Simulation summary

- actinium gallium ruthenium oxide AcGaRuO₆ (P3̄1c): r²SCAN energy offset ΔE to the next same-spin valence band 0.00 eV
- rubidium neptunium fluoride Rb₂NpF₆ (P3̄1m): r²SCAN energy offset ΔE to the next same-spin valence band 0.02 eV